Computed values

According to GGA-PBEsol, NaHF2 (space group R-3m) (at 4 GPa) has a lowest zone-center optical phonon frequency (negative if imaginary) of 176.5 cm^-1.
According to GGA-PBEsol, LiI (space group Fm-3m) (-1% uniaxial strain along [001]) has a lowest zone-center optical phonon frequency (negative if imaginary) of 157.5 cm^-1.
At the PET-MAD-S 1.6 (machine-learned potential) level, tetragonal Ti2TaHfN4 (space group I-4m2, tetragonal) shows a lowest zone-center optical phonon frequency (negative if imaginary) of -67.56 cm^-1.
According to PET-OMAD-S (machine-learned potential), rhombohedral Ga4In3Sb2As5 (space group R3m, rhombohedral) has a lowest zone-center optical phonon frequency (negative if imaginary) of 23.75 cm^-1.
According to GFN1-xTB (tight binding), wurtzite BP (space group P6_3mc, hexagonal) has a lowest zone-center optical phonon frequency (negative if imaginary) of 191.6 cm^-1.
At the PET-OMat-S (machine-learned potential) level, hexagonal Sn2Mo (space group P6_222, hexagonal) shows a lowest zone-center optical phonon frequency (negative if imaginary) of 79.26 cm^-1.
According to GGA-PBEsol, rhombohedral HgPbO2 (space group R-3m, rhombohedral) has a lowest zone-center optical phonon frequency (negative if imaginary) of 42.88 cm^-1.
At the GGA-PBEsol level, trigonal NbHfC2 (space group P-3m1, trigonal) shows a lowest zone-center optical phonon frequency (negative if imaginary) of 51.05 cm^-1, a phonon-limited in-plane resistivity ρab at 300 K of 67.97 μΩ cm, a phonon-induced electrical resistivity in the c direction at 300 K of 71.58 μΩ cm, an electron-phonon interaction constant lambda of 1.505 and an electronic mean free path ℓ at 300 K of 2.208 nm.
According to GGA-PBE, hexagonal close-packed Re (-1.2% (0001) biaxial strain) has a lowest zone-center optical phonon frequency (negative if imaginary) of 92.36 cm^-1.
At the GGA-PBEsol level, InGaAlP3 (space group P3m1) (+1.6% uniaxial strain along [0001]) shows a lowest zone-center optical phonon frequency (negative if imaginary) of 59.14 cm^-1, a direction-averaged lattice contribution to the thermal conductivity at 300 K of 31.99 W m⁻¹ K⁻¹, an in-plane (⊥ c) lattice thermal conductivity at 300 K of 36.55 W m⁻¹ K⁻¹, a c-axis lattice thermal conductivity at 300 K of 22.87 W m⁻¹ K⁻¹ and an average lattice thermal conductivity of the isotopically pure crystal at 300 K of 32.54 W m⁻¹ K⁻¹.
At the GGA-PBEsol level, cubic Sr3NSb (space group Pm-3m, cubic) (cell parameters taken from Ca3NSb) shows a lowest zone-center optical phonon frequency (negative if imaginary) of 72.76 cm^-1.
According to GGA-PBEsol, rock-salt SrTe (space group Fm-3m, cubic) (under uniaxial strain of -2% in the [001] direction) has a lowest zone-center optical phonon frequency (negative if imaginary) of 115.9 cm^-1, a direction-averaged lattice contribution to the thermal conductivity at 300 K of 10.19 W m⁻¹ K⁻¹, an in-plane (⊥ c) lattice thermal conductivity at 300 K of 9.087 W m⁻¹ K⁻¹, a c-axis lattice thermal conductivity at 300 K of 12.39 W m⁻¹ K⁻¹ and an average lattice thermal conductivity of the isotopically pure crystal at 300 K of 10.51 W m⁻¹ K⁻¹.